Calculated properties

MgCd3SeTe3 (space group P3m1)
functional: PET-MAD-S 1.6 (machine-learned potential)
lowest zone-centre optic mode frequency (negative when imaginary): 20.49 cm^-1

NbW2Pt3 (space group P4/mmm)
functional: GGA-PBEsol
lowest zone-centre optic mode frequency (negative when imaginary): 70.65 cm^-1
ρ_ph(300 K) in the ab plane: 15.43 uOhm cm
phonon-limited resistivity along the c axis at 300 K: 25.68 uOhm cm
λ: 0.588
electron mean free path at 300 K: 6.540 nm

K2Cd2OSe2 (space group C2/m), -3% biaxial strain parallel to (010)
functional: GGA-PBEsol
lowest zone-centre optic mode frequency (negative when imaginary): 64.38 cm^-1

NaAg2InCl6 (space group R3), -1.5% biaxial strain parallel to (0001)
functional: r²SCAN
lowest zone-centre optic mode frequency (negative when imaginary): 41.16 cm^-1
orientationally averaged electronic relative permittivity ε_r,∞: 3.377
polarization-averaged long-wavelength refractive index: 1.838